Computed values

We ran PBE+D3(BJ) on HfZrS$_4$ in C2/m and found that its cell volume V is 519.8 Å³ and its number of formula units Z is 4.
When Nb$_3$Cu in Pm$\bar{3}$n is calculated with DFT (r2SCAN), the cell volume V (Z = 2) is 132.9 Å³.
When Cs2RbNa3As2 in R-3m is calculated with DFT (LDA), the cell volume V (hexagonal axes) is 866.6 Å³ and the number of atoms in the cell is 24.
When Sc$_4$SnS$_2$ in Cmcm is calculated with DFT (r2SCAN), the cell volume V (28 atoms) is 574.6 Å³.
When In$_4$AsSb$_3$ in Pmm2 is calculated with DFT (LDA), the cell volume V is 257.3 Å³ and the number of formula units Z is 1.
We ran DFT-PBE on ThTc in Cmcm and found that its cell volume V is 185.5 Å³ and its number of formula units Z is 4.
When Cu$_2$In$_2$SeS$_3$ in C2 is calculated with DFT (r2SCAN), the cell volume V is 352.0 Å³ and the number of formula units Z is 2.
We ran DFT (r2SCAN) on HfSn$_2$ in I4/mcm and found that its cell volume V is 310.4 Å³ and its number of formula units Z is 4.